VOF3 [Pc, monoclinic] by r2SCAN+rVV10 -> 11 component of the elastic stiffness tensor in Voigt notation 38.0 GPa, 12 component of the elastic stiffness tensor in Voigt notation 10.9 GPa, 13 component of the elastic stiffness tensor in Voigt notation 16.8 GPa, 22 component of the elastic stiffness tensor in Voigt notation 29.5 GPa, 23 component of the elastic stiffness tensor in Voigt notation 19.3 GPa, 33 component of the elastic stiffness tensor in Voigt notation 49.5 GPa
cubic PrH2 by r2SCAN+D3 -> formation energy -0.74 eV atom⁻¹ [observed: formation enthalpy -208 kJ/mol]
SnPdRh2 [I4/mmm, tetragonal] by r²SCAN -> bandgap calculated with spin–orbit coupling (SOC) 0.00 eV
CuPd2Mg [P4/mmm, tetragonal] by HSE -> mean density of states in a window of roughly ±0.4 eV centred on EF 0.198 states/eV per atom
ReK2H9 [P-62m, hexagonal] by r²SCAN -> shortest Re–H bond length 1.67 angstrom, shortest K–H bond length 2.67 angstrom
MgCaSrBaSi2O8 [P3m1, trigonal], electrons by r2SCAN+SOC -> maximum power factor per unit relaxation time (PF/τ) for Seebeck magnitudes ≥ 100 μV/K at 300 K 2.8 ×10¹⁰ W/(m K² s), maximum power factor per unit relaxation time (PF/τ) for Seebeck magnitudes ≥ 100 μV/K at 600 K 7.9 ×10¹⁰ W/(m K² s), maximum power factor per unit relaxation time (PF/τ) for Seebeck magnitudes ≥ 100 μV/K at 900 K 29 ×10¹⁰ W/(m K² s)
Bi2Te3-type In2Te3 by r2SCAN+rVV10 -> density of states at the Fermi level with spin-orbit coupling 0.24 per eV per atom
MgCa2Sb2 [Cmc21, orthorhombic], electrons by r2SCAN+SOC (remark: The undoped crystal's own electrons and holes change the coefficient by 10 μV/K or more up to 10¹⁸ per cm³ at 900 K, and the second set's often at heavier doping and lower temperature too. Those values hang on the gap, and on giving electrons and holes the same relaxation time. r2SCAN usually makes a gap too narrow. HSE06 gives these bands a gap of 0.85 eV) -> thermoelectric power at 900 K and a carrier density of 1e+18 cm⁻³ -397 uV/K, thermoelectric power at 900 K and a carrier density of 1e+19 cm⁻³ -339 uV/K, thermoelectric power at 900 K and a carrier density of 1e+20 cm⁻³ -161 uV/K
WRbO3 [Pm-3m, cubic], (211) facet by r²SCAN (remark: on (211), next to O, Rb and W) -> adsorption energy ΔE_ads of H2 dissociated into neighboring fragments, calculated with r2SCAN -0.01 eV
ZnMgO2 [Pna21, orthorhombic], Cu atom occupying a Mg lattice site (CuMg) by the study of a defect (r2SCAN, against HSE06's band edges) -> defect formation energy for a midgap Fermi level, minimized over the allowed atomic chemical potentials 0.75 eV
MnK2PO3F4 [P21/c, monoclinic] by HSE -> largest sphere-integrated Mn moment magnitude 3.28 Bohr magnetons
TiHfBa2O6 [P4mm, tetragonal], F atom occupying an O lattice site (FO), site 1b at 0.5 0.5 0.96 by r2SCAN with HSE06 band edges (remark: further charges may be stable) -> zero-phonon line for hole capture in charge state 0 3.48 eV, Franck-Condon shift dFC for capture of a hole by a center of charge 0 0.85 eV, mean phonon energy ħω for hole capture at q = 0 77 meV, lower bound to the Huang-Rhys S factor for hole capture at a centre in charge state 0 11.0, classical activation barrier to radiationless hole capture at a centre of charge 0 2.04 eV, peak photon energy emitted if hole capture by the 0 charge state is radiative 2.63 eV
W3Cr2 [P4/mmm] by r²SCAN -> Re εr at 633 nm wavelength 5.5, absorptive part ε2 of the complex permittivity for 633 nm light 27
PtCoSc4 [C2/c, monoclinic] by r²SCAN -> V/N 19.9 Å^3/atom
AlZnSrBa [R3m, rhombohedral] by r2SCAN+rVV10 -> layer thickness d (between outermost atomic centres) 4.25 angstrom, monolayer strain on release from the crystal 1.3 %, bulk interlayer spacing 8.43 angstrom, minimum interlayer atom–atom distance 4.75 angstrom
C15H18Cl2O3 [P-1] by r2SCAN+rVV10 -> carbon 2p occupation number per atom 2.8, mean energy of the filled carbon 2p states measured from the valence band edge -4.64 eV, hydrogen 1s occupation number per atom 0.7, mean energy of the filled hydrogen 1s states measured from the valence band edge -5.20 eV, oxygen 2p occupation number per atom 4.6, mean energy of the filled oxygen 2p states measured from the valence band edge -3.98 eV